First-principles data

| crystal | symmetry | system | functional | remark | result |
|---|---|---|---|---|---|
| AuSn2 with Ag on 3 of 8 Au sites | - | - | r2SCAN meta-GGA | - | volume change on formation from the elements 2.03 %; enthalpy of formation -0.0858 eV/atom; energy above competing phases 0.024 eV/atom |
| Sc2PdZn16 | R3m, no. 160 | - | r2SCAN meta-GGA | - | energy above hull (E_hull) 8 meV/atom; cohesion energy 2.14 eV/atom; electronic density of states at the Fermi level N(E_F) 0.34 per eV per atom; band value of the electronic specific heat coefficient 15.2 mJ/(mol K²); ρ 7.29 g/cm^3 |
| MgCoPd2B | P4/mmm, no. 123 | - | PBEsol+DMFT | - | Sommerfeld constant 7.150 mJ/(mol K²) |
| YAlO3 | R-3c | - | r2SCAN, harmonic | - | edge wavenumber ratio ν_high/ν_low for the first gap in the r2SCAN lattice vibration spectrum (1 in the absence of a gap) 1; zero-point energy E_ZP from r2SCAN phonons 74.6 meV/atom; r2SCAN vibrational entropy at 298 K 84.5 J/(mol K) |
| Ca2LaAg9 | R-3m, no. 166 | - | r2SCAN meta-GGA | - | energy above hull (E_hull) 28 meV/atom; cohesion energy 3.05 eV/atom; electronic density of states at the Fermi level N(E_F) 0.53 per eV per atom; band value of the electronic specific heat coefficient 15.0 mJ/(mol K²); ρ 7.66 g/cm^3 |
| ordered Mg0.8Zn0.2In | P-1, no. 2 | - | r2SCAN meta-GGA | - | energy above hull (E_hull) 50 meV/atom; cohesion energy 2.11 eV/atom; electronic density of states at the Fermi level N(E_F) 0.34 per eV per atom; band value of the electronic specific heat coefficient 1.58 mJ/(mol K²); ρ 5.50 g/cm^3 |
| Mn3Al10 | P63/mmc | - | r2SCAN meta-GGA | - | heat capacity C_v at 50 K 30 J/(mol K); heat capacity C_v at 100 K 133 J/(mol K); heat capacity C_v at 200 K 248 J/(mol K); heat capacity C_v at 298 K 286 J/(mol K); heat capacity C_v at 600 K 313 J/(mol K); heat capacity C_v at 1000 K 321 J/(mol K) |
| Ru2RhNi2Ga5 | R-3m, no. 166 | +1% uniaxial strain along [0001] | PBEsol+DMFT | - | Sommerfeld constant 10.25 mJ/(mol K²) |
| NbAl3 | Pm-3m | - | PBEsol+DMFT | - | Sommerfeld constant 5.520 mJ/(mol K²) |
| YScRu | P-62m, no. 189 | - | r2SCAN meta-GGA | - | energy above hull (E_hull) 44 meV/atom; cohesion energy 5.21 eV/atom; electronic density of states at the Fermi level N(E_F) 0.24 per eV per atom; band value of the electronic specific heat coefficient 1.71 mJ/(mol K²); ρ 6.06 g/cm^3 |
| AlPoBr | P21/c, no. 14 | - | r2SCAN+rVV10 | - | heat capacity C_v at 50 K 36.6 J/(mol K); heat capacity C_v at 100 K 51.6 J/(mol K); heat capacity C_v at 200 K 65.4 J/(mol K); heat capacity C_v at 298 K 69.9 J/(mol K); heat capacity C_v at 600 K 73.5 J/(mol K); heat capacity C_v at 1000 K 74.4 J/(mol K) |
| Fe2TeO6 | P42/mnm | - | r2SCAN+U | - | heat capacity C_v at 50 K 14.4 J/(mol K); heat capacity C_v at 100 K 55.8 J/(mol K); heat capacity C_v at 200 K 126.0 J/(mol K); heat capacity C_v at 298 K 164.7 J/(mol K); heat capacity C_v at 600 K 206.1 J/(mol K); heat capacity C_v at 1000 K 217.8 J/(mol K) |
| NaPt2Ga2 | P4/mbm, no. 127 | - | r2SCAN meta-GGA | - | energy above hull (E_hull) 0.0 meV/atom; cohesion energy 4.29 eV/atom; electronic density of states at the Fermi level N(E_F) 0.25 per eV per atom; band value of the electronic specific heat coefficient 3.00 mJ/(mol K²); ρ 11.38 g/cm^3; E_form (SOC) -0.636 eV/atom |
| K3LiOs2O9 | P63/mmc, no. 194 | - | r2SCAN meta-GGA | - | energy above hull (E_hull) 0.0 meV/atom; cohesion energy 4.62 eV/atom; electronic density of states at the Fermi level N(E_F) 0.29 per eV per atom; band value of the electronic specific heat coefficient 10.2 mJ/(mol K²); ρ 5.31 g/cm^3; E_form (SOC) -1.562 eV/atom |
| amorphous Si0.62Ca0.38O1.22N0.27 | - | - | r2SCAN+rVV10 | a learned potential made the glass | lattice vibrational entropy at 300 K 1.90 k_B per atom; zero-point energy (ZPE) 90.9 meV/atom |
| CsAgSe | P4/nmm, no. 129 | - | r2SCAN+rVV10, harmonic, at constant volume | - | r2SCAN harmonic phonon heat capacity at 298 K 73.8 J/(mol K) |
| BaAgAs | P63/mmc, no. 194 | - | r2SCAN+rVV10 | - | heat capacity C_v at 50 K 39.6 J/(mol K); heat capacity C_v at 100 K 61.5 J/(mol K); heat capacity C_v at 200 K 71.1 J/(mol K); heat capacity C_v at 298 K 72.9 J/(mol K); heat capacity C_v at 600 K 74.4 J/(mol K); heat capacity C_v at 1000 K 74.7 J/(mol K) |
| Sr7Ni | C2/c, no. 15 | - | r2SCAN meta-GGA | - | energy above hull (E_hull) 12 meV/atom; cohesion energy 2.15 eV/atom; electronic density of states at the Fermi level N(E_F) 0.71 per eV per atom; band value of the electronic specific heat coefficient 13.36 mJ/(mol K²); ρ 2.81 g/cm^3 |
| Cd2Ni3Si | R-3m, no. 166 | - | PBEsol+DMFT | - | Sommerfeld constant 4.848 mJ/(mol K²) |
| TiIrGeSi | P4mm, no. 99 | - | PBEsol+DMFT | - | Sommerfeld constant 6.056 mJ/(mol K²) |
| MgTiGa2 | P4/mmm, no. 123 | - | PBEsol+DMFT | - | Sommerfeld constant 4.352 mJ/(mol K²) |
| Mg6IrZn | I4/mmm, no. 139 | - | r2SCAN meta-GGA | - | energy above hull (E_hull) 78 meV/atom; cohesion energy 2.52 eV/atom; electronic density of states at the Fermi level N(E_F) 0.28 per eV per atom; band value of the electronic specific heat coefficient 5.28 mJ/(mol K²); ρ 4.47 g/cm^3; E_form (SOC) -0.151 eV/atom |
| ordered Fe3Sn0.5Si0.5 | P4/mmm, no. 123 | - | r2SCAN meta-GGA | - | energy above hull (E_hull) 95 meV/atom; cohesion energy 4.52 eV/atom; electronic density of states at the Fermi level N(E_F) 0.64 per eV per atom; band value of the electronic specific heat coefficient 6.00 mJ/(mol K²); ρ 7.91 g/cm^3; E_form (SOC) -0.028 eV/atom |
| YV2Ru3 | P4/mmm | on the lattice of YNb2Ru3 | PBEsol+DMFT | - | Sommerfeld constant 22.740 mJ/(mol K²) |